hybrid DFT (HSE06) gives Sc in place of Al, Ga or In at the interface of In0.5Al0.5P on In0.5Ga0.5P(001) (1.55×10¹⁴ per cm²) an energy relative to the main interface site (in place of Ga, in the interior of In0.5Ga0.5P) of 0.02 eV, an energy relative to the main interface site (in place of Ga, in the fourth atomic layer of In0.5Ga0.5P) of 0.02 eV, an energy relative to the main interface site (in place of Ga, in the second atomic layer of In0.5Ga0.5P) of 0.00 eV and an energy relative to the main interface site (in place of Al, in the interior of In0.5Al0.5P) of 0.03 eV.